Calculated properties

[DFT (r2SCAN)] LaNiGe₂ in Cmcm (remark: metallic, and in good metals electrons carry most of the heat): electronic thermal conductivity by Wiedemann Franz at 300 K = 29 W/(m K), bulk over shear modulus = 1.80, longitudinal sound speed = 4.88 km/s, transverse sound speed = 2.76 km/s, mean sound speed = 3.07 km/s, Debye temperature = 340 K, minimum lattice thermal conductivity = 0.80 W/(m K)
[DFT (r2SCAN)] Cu₂SiS₃ in Cmc2₁, +2% uniaxial strain along [100]: lowest optical phonon at the zone centre (negative if imaginary) = 66.83 cm⁻¹, mean electronic relative permittivity = 7.784, long-wavelength refractive index (mean over directions) = 2.790
[HSE06 + spin-orbit coupling] MgBeTe₂ in P4̄m2, conduction electrons: Seebeck coefficient at 900 K (doping 1e+18 per cm³) = -673 μV/K, Seebeck coefficient at 900 K (doping 1e+19 per cm³) = -475 μV/K, Seebeck coefficient at 900 K (doping 1e+20 per cm³) = -281 μV/K, Seebeck coefficient at 900 K (doping 1e+21 per cm³) = -123 μV/K
[DFT (PBEsol)] Mn₂FePtNi₂ in P4mm: formation energy = -0.03 eV per atom
[DFT (r2SCAN)] PdAu3Ga3 in C2/m: nearest neighbours (Pd–Ga) = 2.47 Å, nearest neighbours (Au–Ga) = 2.53 Å
[r²SCAN+rVV10 shifted to the HSE06 gap] C₆H₁₅NO₈ in P2₁: refractive index at long wavelengths = 1.56, electronic permittivity = 2.42, refractive index at 589 nm = 1.57, birefringence at long wavelengths = 0.081, birefringence at 589 nm = 0.085, Abbe number = 70
[DFT (r2SCAN)] SrInF₅ in C2/c: vibrational free energy (50 K) = 42 meV/atom, vibrational free energy (100 K) = 39 meV/atom, vibrational free energy (200 K) = 22 meV/atom, vibrational free energy (298 K) = -5 meV/atom, vibrational free energy (600 K) = -126 meV/atom, vibrational free energy (1000 K) = -346 meV/atom
[HSE06+D3] TiZnSb₂ in I4̄2d: calculated least direct gap = 1.37 eV, density = 5.24 g/cm³, energy above competing phases = 622 meV/atom
[DFT (r2SCAN)] TiNb₃VTe₄ in Cm: formation energy = -0.53 eV per atom
[r²SCAN+rVV10] Bi₂Cu₂ScO₄S₂ in I4/mmm: highest NQR line (O) = 0.802 MHz, field gradient Vzz (S) = -3.25 ×10²¹ V/m², field gradient's asymmetry (S) = 0.00, quadrupole coupling size (S) = 5.46 MHz, highest NQR line (S) = 2.73 MHz
[r²SCAN + spin-orbit coupling] BaSrHfSnO₆ in F4̄3m, free holes: highest power factor over relaxation time (300 K) = 33 ×10¹⁰ W/(m K² s), highest power factor over relaxation time (600 K) = 59 ×10¹⁰ W/(m K² s), highest power factor over relaxation time (900 K) = 71 ×10¹⁰ W/(m K² s)
[r²SCAN with HSE06 band edges] crystalline Zr₃WC₄ on a-Al₂O₃ (remark: a learned potential made the glass; doubtful): hole barrier = 4.47 eV
[hybrid DFT (HSE06)] C in Fd3̄m, Mg-Mg pair (Mg_{C}–Mg_{C}) (remark: Mg_C–Mg_C(+2) is lower with its parts further apart; Mg_C–Mg_C(+2) may not be converged; a lower state of Mg_C–Mg_C(+2) may be missing): net spin moment (charge +2) = 4 μB
[r²SCAN+rVV10] amorphous HfLaTaOx (Hf:La:Ta = 55:36:9) (remark: a learned potential made the glass): density = 8.10 g/cm³
[r²SCAN+rVV10] AgPb₂Br₅ in C2/c: elastic constant (C44) = 13.4 GPa, elastic constant (C55) = 14.2 GPa, elastic constant (C66) = 10.8 GPa, elastic constant (C15) = 1.3 GPa, elastic constant (C25) = -3.9 GPa, elastic constant (C35) = -4.0 GPa
[DFT (r2SCAN)] Ca2GeO4 in Fddd, at 300 K: median free path (heat carriers) = 32 nm, median speed (heat carriers) = 3.3 km/s, median lifetime (heat carriers) = 8.6 ps
[a photovoltaic cell's simulation (drift-diffusion, with HSE06's gap and AMSET on r²SCAN's bands)] CuMg₂AlTe₄ in I4̄, light: 450, lifetime: 1, gap: HSE06, bands: semilocal: cell efficiency under the laser at 450 nm = 58.6 %, open-circuit voltage under the laser at 450 nm = 1.89 V, short-circuit current per watt under the laser at 450 nm = 359 mA/W, fill factor under the laser at 450 nm = 86 %
[DFT (PBEsol)] Mn3Ni7 in C2/m (remark: not the ground state): formation energy = -0.05 eV per atom
[HSE06 + spin-orbit coupling] Na3In(PO4)2 in C2/m, holes: highest power factor over relaxation time (300 K) = 7.2 ×10¹⁰ W/(m K² s), highest power factor over relaxation time (600 K) = 17 ×10¹⁰ W/(m K² s), highest power factor over relaxation time (900 K) = 22 ×10¹⁰ W/(m K² s)
[DFT (r2SCAN)] YCuGa₆ in P4/mmm: mean Bader charge (Y) = 1.67 e, mean Bader charge (Cu) = -0.38 e, mean Bader charge (Ga) = -0.21 e
[DFT (r2SCAN)] MgO in P63mc, at 300 K: lattice thermal conductivity within one 100 nm grain (a) = 53 W/(m K), lattice thermal conductivity within one 100 nm grain (b) = 53 W/(m K), lattice thermal conductivity within one 100 nm grain (c) = 43 W/(m K)
[DFT (r2SCAN)] EuCrH₅ in Pnma: quadrupole coupling size (Cr) = 7.45 MHz, highest NQR line (Cr) = 3.91 MHz
[DFT (r2SCAN)] Ti₆O in P3̄1c: percent change of axes for 1 percent of volume (a) = 0.34, percent change of axes for 1 percent of volume (c) = 0.31
[DFT (r2SCAN)] Mg₃NbPt₄ in P4/mmm: formation energy = -0.85 eV per atom